AM05 gives aluminum bromide (AlBr3) (space group #14) (remark: it relaxed far from the starting structure) a cell volume V of 1797 Å³ and a number of formula units Z of 4.

r2SCAN predicts that GdNb2O6 (space group #2) has a cell volume of 248.2 Å³ and a number of formula units Z of 2.